Simulation summary

Cmcm Fe3Al2Si4(001) on I4/mmm Ba2PbO4(112) by r²SCAN+rVV10 (remark: this method failed a lab check: work of separation) => work of separation 3.03 J/m²
gallium selenide (Ga2Se5) (space group C2/m, #12) by HSE06+SOC => undoped Seebeck coefficient (best conducting, 900 K) -426 μV/K, undoped Seebeck coefficient (second, 900 K) -487 μV/K, undoped Seebeck coefficient (third, 900 K) -463 μV/K
BaS2O7 (space group P-1, #2), Ba vacancy (V_Ba), 1h site at (0.5, 0.5, 0.5) by r²SCAN with HSE06 band edges (remark: further charges may be stable; From another starting structure this defect rearranged the whole cell, so a lower form exists, its energies are upper limits, and its levels may be wrong) => unpaired electrons (charge -1) 1, unpaired electrons (charge -2) 0.00
silver chromium oxide (AgCrO2) (space group P2/c, #13), absolute temperature 300 K by r²SCAN+U => frequency below which heat is carried (50%) 120 cm-1, frequency below which heat is carried (90%) 285 cm-1
intermetallic ScHfFe2 (space group P4/mmm, #123) by r2SCAN meta-GGA => interband ε2 (0.5 eV) 41, interband ε2 (0.75 eV) 31, interband ε2 (1 eV) 33, interband ε2 (1.25 eV) 35, interband ε2 (1.5 eV) 33, interband ε2 (2 eV) 22
bixbyite In2O3 (space group Ia-3, #206), In vacancy complexed with a Sn substitutional on In (V_In–Sn_In) by PBE0 (remark: the host may rearrange around Sn_In–v_In(+2); the host may rearrange around v_In(+1)) => binding energy (positive if they attract) (Sn_In(+1) + v_In(+1) → Sn_In–v_In(+2)) 0.19 eV
Ti(SeO3)2 (space group P21/c, #14), Ga substitutional on Ti (Ga_Ti), in the growth environment that most promotes this defect by r²SCAN with HSE06 band edges => formation energy with Fermi level in mid gap 0.26 eV
potassium calcium vanadium chloride (KCaVCl6) (space group P-31c, #163) by r²SCAN+U+rVV10 shifted to the HSE06 gap => refractive index at long wavelengths 1.69, electronic permittivity 2.84, refractive index at 589 nm 1.72, birefringence at long wavelengths 0.020, birefringence at 589 nm 0.022, Abbe number 29
gallium arsenide (GaAs), H interstitial complexed with a Si substitutional on Ga (H_i–Si_Ga) by r2SCAN meta-GGA => transition level above valence band (+2/0) 0.03 eV
FePt2 (space group P-62m) by r2SCAN meta-GGA => interband ε2 (3 eV) 24, interband ε2 (5 eV) 6.5
K5Cu3O4 (space group P21) by Boltzmann equation in r²SCAN+U => share of the lattice thermal conductivity that is tunnelling between modes at 300 K by the Boltzmann equation in r2SCAN+U 48.03 %, ratio of the best direction's lattice thermal conductivity to the worst's at 300 K by the Boltzmann equation in r2SCAN+U 1.26, lattice thermal conductivity in its worst direction at 300 K by the Boltzmann equation in r2SCAN+U 0.61 W/(m K), mean width of the phonons, as a share of their frequency, at 300 K by the Boltzmann equation in r2SCAN+U 6.06 %, mean lattice thermal conductivity in r2SCAN+U at 300 K 0.69 W/(m K)
intermetallic RhAu7 (space group Fm-3m, #225) by r2SCAN meta-GGA => states at the Fermi level 0.59 per eV per atom
SiTe (space group Cmc21, #36) by r²SCAN+SOC (remark: The undoped crystal's own electrons and holes change the coefficient by 10 μV/K or more up to 10¹⁸ per cm³ at 600 K and up to 10¹⁹ at 900 K, and the second set's often at heavier doping and lower temperature too. Those values, of which some even have their sign reversed, hang on the gap, and on giving electrons and holes the same relaxation time. r2SCAN usually makes a gap too narrow. HSE06 gives these bands a gap of 0.91 eV) => undoped Seebeck coefficient (300 K) -388 μV/K, undoped Seebeck coefficient (600 K) -222 μV/K, undoped Seebeck coefficient (900 K) -156 μV/K
Cs2RbBiCl6 (space group P21/c) by r²SCAN+rVV10 => volume 36.1 Å³/atom
Sb5Se5S2 (space group C2/m, #12) by r²SCAN+rVV10 => reflectance (450 nm) 51 %, reflectance (550 nm) 49 %, reflectance (633 nm) 49 %, reflectance (650 nm) 49 %
AgAlS2 (space group R-3m), holes by HSE06+SOC => Seebeck coefficient at 600 K (doping 1e+18 per cm³) 707 μV/K, Seebeck coefficient at 600 K (doping 1e+19 per cm³) 509 μV/K, Seebeck coefficient at 600 K (doping 1e+20 per cm³) 312 μV/K, Seebeck coefficient at 600 K (doping 1e+21 per cm³) 131 μV/K
intermetallic Sc2Ag2Zn15 (space group R-3m, #166) by r2SCAN meta-GGA => energy of formation -0.20 eV/atom
Mn2IrCo2PdGa2 (space group P-4m2), at 4 GPa by LAK => net moment 1.21 μB/atom
Ca3Bi4 (space group Cmcm) by r²SCAN+rVV10 => nearest neighbours (Bi–Bi) 3.21 Å, nearest neighbours (Ca–Bi) 3.24 Å
cubic Mo(110)/trigonal BiPO4(10-10) by r²SCAN+rVV10 => shortest distance across 2.09 Å
Sc4SnAsSe2 (space group P2/m) by r2SCAN meta-GGA => electrons per atom (filled shells, Sc 3d) 1.8, band centre from the Fermi level (filled shells, Sc 3d) -2.86 eV, electrons per atom (filled shells, Sn 5s) 1.4, band centre from the Fermi level (filled shells, Sn 5s) -7.75 eV, electrons per atom (filled shells, Sn 5p) 3.3, band centre from the Fermi level (filled shells, Sn 5p) -2.08 eV
thulium copper oxide (Tm2Cu2O5) (space group Pna21, #33) by r2SCAN meta-GGA => rms displacement at 298 K (O, a) 0.075 Å, rms displacement at 298 K (O, b) 0.084 Å, rms displacement at 298 K (O, c) 0.076 Å
copper manganese oxide (Cu3Mn2O8) (space group P-1, #2) by HSE06 hybrid DFT => sizes of the largest moments within atomic spheres (Mn) 1.58 μB, sizes of the largest moments within atomic spheres (Cu) 0.74 μB
lutetium nickel oxide (LuNi2O4) (space group Fd-3m, #227), (111) surface, terminated by a half-occupied layer of Ni, with O beneath by r2SCAN meta-GGA => mean surface energy 1.45 J/m², mean tensile surface stress averaged over directions 0.4 N/m